Ag₈AlSn₂ (P1̄) by r²SCAN => average atomic basin volume of silver from Bader analysis 18.3 Å3, average atomic basin volume of aluminum from Bader analysis 13.2 Å3, average atomic basin volume of tin from Bader analysis 20.8 Å3
C5H4N2O3S2 (P-1) by r2SCAN+rVV10 => average atomic basin volume of carbon from Bader analysis 7.3 Å3, average atomic basin volume of hydrogen from Bader analysis 2.5 Å3, average atomic basin volume of oxygen from Bader analysis 16.4 Å3, average atomic basin volume of nitrogen from Bader analysis 15.9 Å3, average atomic basin volume of sulfur from Bader analysis 21.5 Å3
Ag₃Au₃Zn₂ (Cmcm) by r²SCAN => average atomic basin volume of silver from Bader analysis 17.2 Å3, average atomic basin volume of gold from Bader analysis 20.8 Å3, average atomic basin volume of zinc from Bader analysis 12.8 Å3
Hf3RhN (Cmcm) by r²SCAN => average atomic basin volume of hafnium from Bader analysis 14.6 Å3, average atomic basin volume of rhodium from Bader analysis 25.3 Å3, average atomic basin volume of nitrogen from Bader analysis 12.1 Å3